First-principles data

Q: What does PBEsol give for In$_3$NiCo$_2$ [P4/mmm, tetragonal] (remark: another spin order may be lower)?
A: The net moment is 1.17 μB/formula unit.

Q: What does r²SCAN give for CuC$_6$N$_4$H$_8$ [Fdd2, orthorhombic]?
A: The net moment is 0.00 μB/formula unit.

Task: estimate the r²SCAN result for MnRuIn2Sn2 [P4212] (remark: another spin order may be lower).
Answer: net moment 3.41 μB/formula unit

Q: What does r²SCAN give for ScY$_7$O$_{12}$ [I2$_1$2$_1$2$_1$, orthorhombic]?
A: The net moment is 0.00 μB/formula unit.